{"compound": "SbOBr", "space_group": "C2/m", "method": "r²SCAN+rVV10 shifted to the HSE06 gap", "calculated onset energy in excess of the band gap E_g [eV]": 0.34, "photon energy at which the direct absorption coefficient reaches 10 μm⁻¹ [eV]": 3.61, "α at 589 nm (direct transitions only) [per μm]": 0.00, "ideal solar cell efficiency for a 0.5 μm thick absorber with direct absorption only [%]": 5.3}